DFT results

NbS2 (niobium disulphide) (R-3m)
functional: GFN1-xTB (tight binding)
unit cell volume (hexagonal axes): 144.5 Å³
number of atoms in the cell: 9

NiMn3Hf2 (R-3m)
functional: r²SCAN
unit cell volume (hexagonal axes, 18 atoms): 278.5 Å³

Ni7Hf (P-6m2)
functional: r²SCAN
unit cell volume (8 atoms): 92.61 Å³

Ta2ZrSi6 (C222)
functional: PBE
unit cell volume (Z = 2): 274.7 Å³

Ge5C (I-4m2)
functional: MACE-MPA-0 (machine-learned potential)
unit cell volume: 225.9 Å³
number of atoms in the cell: 12

Ir3V (I4/mmm)
functional: HSE06
unit cell volume (8 atoms): 109.2 Å³

Na2KCsTe2 (P4mm)
functional: PBEsol
unit cell volume (6 atoms): 221.1 Å³

Ag2CaSnSe4 (I-42m)
functional: r²SCAN
unit cell volume (Z = 2): 469.2 Å³
volume per atom: 29.32 Å³

PbGeS4 (P2_1/c)
functional: r²SCAN
unit cell volume: 681.1 Å³
number of atoms in the cell: 24

Fe7Nb3Zr2 (P-3m1)
functional: PBEsol
unit cell volume: 167.4 Å³
number of atoms in the cell: 12
volume per atom: 13.95 Å³

FrHPo (Amm2)
functional: r²SCAN
unit cell volume: 473.8 Å³
number of atoms in the cell: 12

ZrO2 (Pnma)
functional: rigid-ion Morse (force field)
unit cell volume: 264.5 Å³
number of atoms in the cell: 12

ZnAg2Sc4Mg (R-3m)
functional: vdW-DF2
unit cell volume (hexagonal axes, 24 atoms): 516.5 Å³

Au (gold)
functional: PBE
unit cell volume (4 atoms): 71.67 Å³

Pt8Ge2B (C2/m)
functional: r²SCAN
unit cell volume: 334.0 Å³
number of formula units Z: 2

La2CuAu3Zn4 (P-4m2)
functional: r²SCAN
unit cell volume: 201.3 Å³
number of atoms in the cell: 10